First-principles data

PET-OMAD-S (machine-learned potential) run on InPSSe3 [P1] finished: min. optical phonon freq. at Γ (imag. as negative) = 44.48 1/cm, average linear thermal expansion coefficient at 300 K = 20.80 ppm/K, Grüneisen parameter at 300 K = 0.784, isobaric heat capacity at 300 K = 138.54 J/(mol K), entropy at 298.15 K = 222.48 J/(mol K)
r²SCAN+rVV10 run on Ba3Cu2Zn2As4 [P-3m1] finished: entropy of lattice vibrations at 50 K = 57 J/(mol K), entropy of lattice vibrations at 100 K = 172 J/(mol K), entropy of lattice vibrations at 200 K = 336 J/(mol K), entropy of lattice vibrations at 298 K = 440 J/(mol K), entropy of lattice vibrations at 600 K = 628 J/(mol K), entropy of lattice vibrations at 1000 K = 768 J/(mol K)
r²SCAN run on rhombohedral Al4Ir2Fe [R-3m] finished: ΔE_hull = 23 meV per atom, cohesion energy = 5.50 eV per atom, DOS at the Fermi level = 0.35 per eV per atom, unrenormalised electronic heat capacity coefficient = 5.74 mJ/(mol K²), crystal density = 8.89 g cm⁻³, formation energy with SOC = -0.733 eV per atom
PBEsol+DMFT run on orthorhombic Zn3NiGd2 [Pmm2], -0.75% strain applied along the [010] axis finished: electronic heat capacity coefficient = 11.466 mJ/(mol K²)
r²SCAN+U+rVV10 run on monoclinic WRb2Cl6 [C2/m] finished: entropy of lattice vibrations at 50 K = 69.3 J/(mol K), entropy of lattice vibrations at 100 K = 159.3 J/(mol K), entropy of lattice vibrations at 200 K = 285.3 J/(mol K), entropy of lattice vibrations at 298 K = 368.1 J/(mol K), entropy of lattice vibrations at 600 K = 521.1 J/(mol K), entropy of lattice vibrations at 1000 K = 634.5 J/(mol K)
r²SCAN run on CuBi with zinc occupying 6 out of 12 copper sites (remark: it fails the test of stability) finished: relative volume of formation = -6.62 %, heat of formation (ΔH_form) = 0.1013 eV/atom, E_hull (compound itself excluded from the hull) = 0.16 eV/atom
r²SCAN run on monoclinic IrPdO4 [P2/m] finished: ΔE_hull = 0.0 meV per atom, cohesion energy = 4.48 eV per atom, DOS at the Fermi level = 0.18 per eV per atom, unrenormalised electronic heat capacity coefficient = 2.58 mJ/(mol K²), crystal density = 9.41 g cm⁻³, formation energy with SOC = -0.734 eV per atom
r²SCAN+rVV10 run on orthorhombic SnLa2Sb [Cmcm] finished: ΔE_hull = 14 meV per atom, cohesion energy = 4.90 eV per atom, DOS at the Fermi level = 0.50 per eV per atom, unrenormalised electronic heat capacity coefficient = 4.68 mJ/(mol K²), crystal density = 6.42 g cm⁻³, formation energy with SOC = -1.222 eV per atom
r²SCAN run on monoclinic Sn2Pd2Mg3 [C2/m] finished: ΔE_hull = 59 meV per atom, cohesion energy = 3.29 eV per atom, DOS at the Fermi level = 0.29 per eV per atom, unrenormalised electronic heat capacity coefficient = 4.76 mJ/(mol K²), crystal density = 6.36 g cm⁻³, formation energy with SOC = -0.453 eV per atom
PBEsol+DMFT run on tetragonal Cu8Co [I4/mmm], keeping the CoNi8 lattice finished: electronic heat capacity coefficient = 25.515 mJ/(mol K²)
r²SCAN run on TiPt6Sb [P4/mmm] finished: ΔE_hull = 80 meV per atom, cohesion energy = 5.69 eV per atom, DOS at the Fermi level = 0.65 per eV per atom, unrenormalised electronic heat capacity coefficient = 12.16 mJ/(mol K²), crystal density = 17.51 g cm⁻³, formation energy with SOC = -0.498 eV per atom
r²SCAN+U+rVV10 run on chalcophanite (ZnMn3O7·3H2O) finished: heat capacity at constant volume (50 K) = 28 J/(mol K), heat capacity at constant volume (100 K) = 94 J/(mol K), heat capacity at constant volume (200 K) = 220 J/(mol K), heat capacity at constant volume (298 K) = 298 J/(mol K), heat capacity at constant volume (600 K) = 392 J/(mol K), heat capacity at constant volume (1000 K) = 432 J/(mol K)
r²SCAN+rVV10 run on tetragonal Re2K4OCl10 [I4/mmm] finished: heat capacity at constant volume (50 K) = 150 J/(mol K), heat capacity at constant volume (100 K) = 270 J/(mol K), heat capacity at constant volume (200 K) = 362 J/(mol K), heat capacity at constant volume (298 K) = 391 J/(mol K), heat capacity at constant volume (600 K) = 415 J/(mol K), heat capacity at constant volume (1000 K) = 420 J/(mol K)
r²SCAN run on tetragonal GaZn2AgO4 [I-42m] finished: heat capacity at constant volume (50 K) = 41.6 J/(mol K), heat capacity at constant volume (100 K) = 80.0 J/(mol K), heat capacity at constant volume (200 K) = 132.8 J/(mol K), heat capacity at constant volume (298 K) = 160.8 J/(mol K), heat capacity at constant volume (600 K) = 188.0 J/(mol K), heat capacity at constant volume (1000 K) = 195.2 J/(mol K)
r²SCAN run on orthorhombic Rh2Nb [Pnma] finished: ΔE_hull = 9 meV per atom, cohesion energy = 6.30 eV per atom, DOS at the Fermi level = 0.68 per eV per atom, unrenormalised electronic heat capacity coefficient = 4.80 mJ/(mol K²), crystal density = 11.01 g cm⁻³
r²SCAN run on orthorhombic Ga2Ag10Ca [Fmmm] finished: ΔE_hull = 54 meV per atom, cohesion energy = 2.89 eV per atom, DOS at the Fermi level = 0.29 per eV per atom, unrenormalised electronic heat capacity coefficient = 8.7 mJ/(mol K²), crystal density = 8.72 g cm⁻³